(NO2)AsF6 (C2/m) / r²SCAN+rVV10 / cell volume per atom: 12.0 Å³ per atom
monoclinic Rb₃Np₂HfS₆ (C2/m, no. 12) / r²SCAN+rVV10 / cell volume per atom: 26.4 Å³ per atom
Ba2Cr4As4N (Pmmm), no spin / r²SCAN / cell volume per atom: 19.1 Å³ per atom
tetragonal Mg₂InGa₂ (P4/mbm, no. 127) / r²SCAN / cell volume per atom: 20.2 Å³ per atom
orthorhombic Ni₂SnP (Pnma, no. 62) / r²SCAN / cell volume per atom: 14.5 Å³ per atom
cubic Ti₄Mn₄Co₄Sn₃Ge (P-43m, no. 215) / MACE-MPA-0 (machine-learned potential) / cell volume per atom: 13.9 Å³ per atom
tetragonal LaPdIn₃ (I4mm, no. 107) / r²SCAN / cell volume per atom: 24.9 Å³ per atom
rhombohedral CdHg₃ZnS₅ (R3m, no. 160) / MACE-MPA-0 (machine-learned potential) / cell volume per atom: 25.5 Å³ per atom
Cr3Si-type Ta₃Pt / HISS / cell volume per atom: 17.1 Å³ per atom
monoclinic Sr₂EuI₆ (C2/m, no. 12) / r²SCAN+rVV10 / cell volume per atom: 44.9 Å³ per atom
GdY3Cu2O8 (Amm2), +2% uniaxial strain along [010] / r²SCAN / cell volume per atom: 12.6 Å³ per atom
BaAl4 (I4/mmm) / vdW-DF-C09 / cell volume per atom: 23.2 Å³ per atom